At the r2SCAN meta-GGA level, CeHS (#194) shows a S 3p-band center vs. VBM (occupied states) of -3.67 eV.

According to r2SCAN meta-GGA, FeCoAl$_2$ (#51) (remark: metallic, and in good metals electrons carry most of the heat) has a Pugh's ratio B/G of 1.42, a longitudinal sound velocity of 6.71 km/s, a v$_t$ of 4.05 km/s, an average speed of sound of 4.48 km/s, a Debye temperature of 585 K and an amorphous limit of the lattice thermal conductivity of 1.6 W/m-K.